Calculated properties

413 MAX phase AlTi4N3, neutral vacancy on the N sublattice, lattice site 2a (0 0 0), μ_N at the N-rich limit / DFT (r2SCAN) / unrelaxed formation energy E_f 3.69 eV / change in net magnetic moment 0.0 μB
Ga4Al5 (Cmmm, No. 65), neutral vacancy on the Ga sublattice, at the Ga-rich extreme / DFT (r2SCAN) / unrelaxed formation energy E_f 0.52 eV
barium aluminum niobate (Fm-3m, No. 225), neutral vacancy on the Nb sublattice, at the Nb-rich extreme / DFT (r2SCAN) / unrelaxed formation energy E_f 18.59 eV / change in net magnetic moment 1 μB
antiperovskite Mn3SnN (Pm-3m, No. 221), neutral vacancy on the Mn sublattice, at the Mn-rich extreme / DFT (r2SCAN) / unrelaxed formation energy E_f 0.80 eV / change in net magnetic moment 2.7 μB
In2GeS (I-42d, No. 122), neutral vacancy on the In sublattice, at the In-rich extreme / r²SCAN+rVV10 / unrelaxed formation energy E_f 3.37 eV
HgCd3Te4 (P-43m, No. 215), neutral vacancy on the Cd sublattice, at the Cd-rich extreme / r²SCAN+rVV10 / unrelaxed formation energy E_f 2.98 eV / change in net magnetic moment 0.0 μB
Ca4PtO6 (R-3c, No. 167), neutral vacancy on the Ca sublattice, lattice site 6a (0 0 0.25), μ_Ca at the Ca-rich limit / DFT (r2SCAN) / unrelaxed formation energy E_f 8.05 eV / change in net magnetic moment 2 μB
BaSr3Ti4O12 (P4/mmm, No. 123), neutral vacancy on the O sublattice, Wyckoff site 2h, x = 0.5, y = 0.5, z = 0.25, oxygen-rich growth / DFT (r2SCAN) / unrelaxed formation energy E_f 6.40 eV / change in net magnetic moment 0.0 μB
AgZnCr4Se8 (F-43m, No. 216), neutral vacancy on the Se sublattice, lattice site 16e, (x, y, z) = (0.86, 0.86, 0.86), at the Se-rich chemical potential / DFT (r2SCAN) / unrelaxed formation energy E_f 2.16 eV / change in net magnetic moment 1.1 μB
Co2O(PO4) (I41/amd), neutral P vacancy, P-rich / r²SCAN+U (remark: Another defect let the crystal relax to a form that is 17 meV per atom lower, so the crystal is unstable at 0 K, and these numbers are for the undistorted form) / unrelaxed formation energy E_f 15.63 eV / change in net magnetic moment 0.8 μB
orthorhombic copper(II) selenide, neutral vacancy on the Cu sublattice, 4c site (0, 0.08, 0.25), under Cu-rich conditions / DFT (r2SCAN) / unrelaxed formation energy E_f 0.66 eV / change in net magnetic moment 0.0 μB
VRhAs (Pnma, No. 62), neutral vacancy on the vanadium sublattice, at the V-rich extreme / DFT (r2SCAN) / unrelaxed formation energy E_f 1.44 eV
LaNiSi (I41md, No. 109), neutral vacancy on the Si sublattice, at the Si-rich extreme / DFT (r2SCAN) / unrelaxed formation energy E_f 2.76 eV / change in net magnetic moment 0.0 μB
Co2Al5 (P63/mmc, No. 194), neutral vacancy on the Al sublattice, 12k position, fractional coordinates 0.19, 0.39, 0.06, Al-rich chemical potentials / DFT (r2SCAN) (remark: ends as Co on Al's site beside a vacancy of Co) / unrelaxed formation energy E_f 2.75 eV
Ti4GeN2 (Cmcm, No. 63), neutral vacancy on the Ti sublattice, 4c site (0, 0.42, 0.25), under Ti-rich conditions / DFT (r2SCAN) / unrelaxed formation energy E_f 3.31 eV / change in net magnetic moment 0.0 μB
V2CAs (P63/mmc, No. 194), neutral vacancy on the As sublattice, at the As-rich extreme / DFT (r2SCAN) / unrelaxed formation energy E_f 1.77 eV / change in net magnetic moment 0.0 μB